First-principles data

Crystal	Symmetry	Case	Theory	Remark	Result
ZnSnSb2	I-42d	holes	r2SCAN+SOC	The undoped crystal's own electrons and holes change the coefficient by 10 μV/K or more up to 10¹⁸ per cm³ at 300 K, up to 10¹⁹ at 600 K and up to 10²⁰ at 900 K, and the second set's often at heavier doping and lower temperature too. Those values, of which some even have their sign reversed, hang on the gap, and on giving electrons and holes the same relaxation time. r2SCAN usually makes a gap too narrow	Seebeck coefficient (1e+18 cm⁻³ doping, 300 K) 166 uV/K; Seebeck coefficient (1e+19 cm⁻³ doping, 300 K) 183 uV/K; Seebeck coefficient (1e+20 cm⁻³ doping, 300 K) 63 uV/K
AgSc$_3$Mg$_4$	P4/mmm	(110) facet, 7.4 Å thick film	HSE	-	density of electronic states g(E) within roughly 0.2 eV on either side of the Fermi level 0.805 states/eV per atom
wurtzite-derived Mg$_2$PN$_3$	-	electron transport	HSE06+SOC	-	maximum S²σ/τ at 300 K 11 ×10¹⁰ W/(m K² s); maximum S²σ/τ at 600 K 38 ×10¹⁰ W/(m K² s); maximum S²σ/τ at 900 K 67 ×10¹⁰ W/(m K² s)
SnPb$_4$Se$_5$	R$\bar{3}$m	-	r2SCAN+rVV10	-	K$_0$ 55 GPa
Ca2ZnTe3	P6322	-	PET-OMat-S (machine-learned potential)	doubtful: the cell and its end members may not have kept one structure	energy of mixing ΔE$_{mix}$ (reference states: CaTe and ZnTe, both in space group P63/mmc) 75.73 meV per atom
ilmenite-type ZnTiO3	R-3	neutral Zn vacancy, Zn-rich	r²SCAN	-	variation of the total magnetic moment 0.0 Bohr magnetons
AuP$_2$	C2/c	-	r²SCAN	-	wavelength of the reflectance dip 670 nm; R$_{min}$ at the reflectivity dip 32 %
Cu2Al2Se3S	C2	interstitial Br	the study of a defect (r2SCAN, against HSE06's band edges)	-	defect formation enthalpy at mid-gap E$_F$ under the growth conditions most favourable to the defect 3.83 eV; interstitial formation energy at mid-gap (elemental reference) 2.75 eV
V3WC4	P4/mmm	-	GFN1-xTB (tight binding)	-	elastic constant C$_{44}$ 94.63 GPa; Hill-averaged Poisson ratio 0.283; isotropic aggregate V$_P$ 7.169 km s⁻¹; transverse elastic wave velocity in the polycrystal 3.941 km s⁻¹; Debye characteristic temperature from elastic data 631.7 K
SnSiN$_2$	Ima2	under 20 GPa pressure	HSE	-	calculated smallest direct gap 1.488 eV
Y2NBr3	C2/m	-	r2SCAN+rVV10	-	⟨q$_{Bader}$⟩(Y) 2.03 e; ⟨q$_{Bader}$⟩(N) -1.86 e; ⟨q$_{Bader}$⟩(Br) -0.73 e
AgCa$_5$	P4/mmm	(110) facet, 10.6 Å thick film	HSE	-	work function 2.82 eV